When Al6Cu2Rh3Pt [I4mm, tetragonal] is calculated with r²SCAN, the unit-cell volume (24 atoms) is 319.5 Å³.
We ran PBEsol on SnZnCl6 [R-3, rhombohedral] and found that its unit-cell volume (hexagonal axes) is 544.7 Å³ and its number of formula units Z is 3.
We ran r²SCAN on VErO4 [I4_1/amd, tetragonal] and found that its unit-cell volume is 310.8 Å³, its number of formula units Z is 4 and its volume per atom is 12.95 Å³.
When La2BeSiO6 [C2] is calculated with r²SCAN, the unit-cell volume is 257.8 Å³ and the number of atoms in the cell is 20.
When Al2SbBi [R-3m] is calculated with PET-OMat-S (machine-learned potential), the unit-cell volume (hexagonal axes) is 299.8 Å³, the number of atoms in the cell is 12 and the volume per atom is 24.98 Å³.
When CoGa2 [I4/mcm] is calculated with r2SCAN+rVV10, the unit-cell volume is 166.4 Å³ and the number of atoms in the cell is 12.
We ran PBEsol on ZnTe [F-43m] and found that its unit-cell volume is 223.5 Å³, its number of formula units Z is 4 and its volume per atom is 27.94 Å³.
We ran MACE-MPA-0 (machine-learned potential) on Al2Sr6O [Fm-3m, cubic] and found that its unit-cell volume (36 atoms) is 1171 Å³ and its volume per atom is 32.54 Å³.
We ran MACE-MPA-0 (machine-learned potential) on IrRu5 [P-6m2, hexagonal] and found that its unit-cell volume is 83.67 Å³ and its number of formula units Z is 1.
When InYTe3 [Cmc2_1, orthorhombic] is calculated with r2SCAN+rVV10, the unit-cell volume (Z = 4) is 719.6 Å³ and the volume per atom is 35.98 Å³.
We ran EAM (force field) on Ni3Fe8Co [P2/m, monoclinic] and found that its unit-cell volume is 139.1 Å³ and its number of formula units Z is 1.
When Ga3NiLu2 [Cm, monoclinic] is calculated with r²SCAN, the unit-cell volume (Z = 2) is 215.0 Å³.